crystal & space group & theory & result \\
\hline
intermetallic LaY & P6$_{3}$/mmc & DFT (r2SCAN) & unit cell volume 139.0 Å³; number of formula units Z 2 \\
potassium aluminum boride KAlB$_{14}$ & Imma & DFT (r2SCAN) & unit cell volume (Z = 4) 519.7 Å³ \\
WTeO$_{6}$ & R$\bar{3}$ & DFT (r2SCAN) & unit cell volume (hexagonal axes) 291.8 Å³; number of formula units Z 3; volume per atom 12.16 Å³ \\
molybdenum rhenium selenide MoReSe$_{4}$ & Cm & DFT (LDA) & unit cell volume (12 atoms) 235.2 Å³ \\
GeSiCSn & Pmm2 & PET-OMat-S (machine-learned potential) & unit cell volume (Z = 1) 75.25 Å³; volume per atom 18.81 Å³ \\
vanadium cobalt silicide VCoSi & F$\bar{4}$3m & PET-OMat-S (machine-learned potential) & unit cell volume 159.3 Å³; number of atoms in the cell 12 \\
intermetallic MgIn$_{2}$ & P$\bar{6}$2m & DFT (r2SCAN) & unit cell volume (Z = 2) 146.3 Å³ \\
copper mercury hafnium telluride Cu$_{2}$HgHfTe$_{4}$ & Pma2 & HSEsol & unit cell volume 461.9 Å³; number of atoms in the cell 16; volume per atom 28.87 Å³ \\
CrBi$_{2}$SbS$_{6}$ & P2$_{1}$/m & DFT (r2SCAN) & unit cell volume (Z = 2) 460.4 Å³ \\
Hf2ZrIn9 & Fmmm & DFT (PBEsol) & unit cell volume 1038 Å³; number of formula units Z 4; volume per atom 21.63 Å³ \\
Ge$_{3}$C & R3m & PET-OMAD-S (machine-learned potential) & unit cell volume (hexagonal axes, Z = 3) 202.8 Å³ \\
Al$_{2}$BN$_{3}$ & I$\bar{4}$m2 & RPBE & unit cell volume 109.6 Å³; number of formula units Z 2; volume per atom 9.136 Å³ \\
manganese cobalt germanide Mn$_{3}$CoGe$_{4}$ & R3 & DFT (r2SCAN) & unit cell volume (hexagonal axes, 24 atoms) 324.2 Å³ \\
Ni2W2Si3Ge & P4mm & MACE-MPA-0 (machine-learned potential) & unit cell volume (8 atoms) 105.6 Å³; volume per atom 13.20 Å³ \\
rubidium zinc oxide Rb$_{2}$ZnO$_{2}$ & Ibam & DFT (LDA) & unit cell volume 355.1 Å³; number of formula units Z 4 \\
Sr2ScOsO6 & P-1 & DFT (r2SCAN) & unit cell volume 127.7 Å³; number of formula units Z 1; volume per atom 12.77 Å³ \\
SmTiPt6 & P4/mmm & DFT (r2SCAN) & unit cell volume (8 atoms) 131.1 Å³; volume per atom 16.39 Å³ \\
lutetium iron chloride Lu$_{2}$Fe$_{2}$Cl & P6$_{3}$/mmc & DFT (r2SCAN) & unit cell volume (Z = 2) 196.8 Å³ \\
intermetallic Ti$_{8}$W & I4/mmm & HSEsol & unit cell volume (Z = 2) 299.2 Å³ \\
Zn$_{3}$Hg$_{4}$Se$_{2}$Te$_{5}$ & R3m & DFT (PBEsol) & unit cell volume (hexagonal axes) 1259 Å³; number of formula units Z 3 \\
sodium aluminum telluride Na$_{3}$AlTe$_{3}$ & C2/m & r2SCAN+rVV10 & unit cell volume (Z = 4) 936.0 Å³ \\
NaLa4InGe2Te3 & P3m1 & DFT (r2SCAN) & unit cell volume 377.0 Å³; number of atoms in the cell 11; volume per atom 34.27 Å³ \\
Sn$_{2}$Si$_{4}$C$_{5}$Ge & Cm & PET-OMAD-S (machine-learned potential) & unit cell volume (Z = 2) 325.4 Å³ \\
intermetallic La$_{2}$CoIn$_{8}$ & P4/mmm & hybrid DFT (HSE06) & unit cell volume (Z = 1) 270.8 Å³ \\
titanium platinum lead silicide Ti$_{3}$Pt$_{3}$PbSi$_{2}$ & Imm2 & PET-OMat-S (machine-learned potential) & unit cell volume (18 atoms) 330.8 Å³ \\
CsLaSTe & R3m & DFT (PBEsol) & unit cell volume (hexagonal axes) 433.7 Å³; number of formula units Z 3 \\
NbRu5C4 & P4/mmm & hybrid DFT (HSE06) & unit cell volume 106.4 Å³; number of formula units Z 1 \\
Ti$_{2}$P$_{2}$O$_{12}$Se & Cc & DFT (r2SCAN) & unit cell volume (Z = 4) 939.1 Å³ \\
Ge5Si3 & Cm & r2SCAN+rVV10 & unit cell volume 344.0 Å³; number of atoms in the cell 16; volume per atom 21.50 Å³ \\
lead monosulfide (PbS) & P2$_{1}$/m & DFT (LDA) & unit cell volume (Z = 4) 216.1 Å³ \\
intermetallic Au$_{2}$Al$_{3}$Ga & Pn$\bar{3}$m & PET-OMAD-S (machine-learned potential) & unit cell volume 218.0 Å³; number of formula units Z 2 \\
intermetallic Ba$_{4}$Pt$_{2}$AuZn & P$\bar{6}$m2 & PET-OMat-S (machine-learned potential) & unit cell volume 322.5 Å³; number of atoms in the cell 8; volume per atom 40.31 Å³ \\